| compound | space group | functional | magnetic moment [Bohr magnetons per atom] | measured |
|---|---|---|---|---|
| FePt | I41/amd | r2SCAN | 1.8 | FePt (L1_0, P4/mmm): saturation moment per atom = 1.7 μB (approximate value, magnetometry) |